According to r2SCAN meta-GGA, the (11-22) surface of BaAgZn (space group P-6m2) has an E_surf of 0.56 J m⁻².
At the r2SCAN + spin-orbit coupling level, n-type carriers in ZnIr2B2 (space group I4/mmm, tetragonal) (remark: The undoped crystal's own electrons and holes change the coefficient by 10 μV/K or more up to 10²¹ per cm³ at 300 K, up to 10²¹ at 600 K and up to 10²¹ at 900 K, and the second set's often at heavier doping and lower temperature too. Those values, of which some even have their sign reversed, hang on the overlap, and on giving electrons and holes the same relaxation time. r2SCAN can close a real gap. HSE06 gives these bands no gap) shows a peak relaxation-time-normalized power factor at room temperature of 1.7 ×10¹⁰ W/(m K² s), a peak relaxation-time-normalized power factor at 600 K of 3.7 ×10¹⁰ W/(m K² s) and a peak relaxation-time-normalized power factor at 900 K of 2.6 ×10¹⁰ W/(m K² s).
According to r2SCAN+U, Mn2Am2O7 (space group Fd-3m) has a NN Mn–O separation of 1.97 Å and a NN Am–O separation of 2.19 Å.
According to r2SCAN+rVV10, PrOI (space group P4/nmm, tetragonal) (at T = 600 K) has a lattice thermal conductivity κ_L of an individual 100 nm crystallite along the a axis of 3.4 W m-1 K-1, a κ_L along b in a single 100 nm grain of 3.4 W m-1 K-1 and a lattice thermal conductivity along the c axis within a single 100 nm grain of 0.43 W m-1 K-1.